Computed values

crystal, space group, system, functional, remark, E_vac − EC (HSE06) [eV], HSE06 ionization potential of the most stable surface [eV]
Pb2Nb2O7, Cmc21, (010) surface, "HSE06, as a correction to r2SCAN", -, 3.43, 7.25
KDyTe2(10-14) surface, "R-3m, rhombohedral", -, "HSE06, as a correction to r2SCAN", 4f levels left out, 2.93, 4.90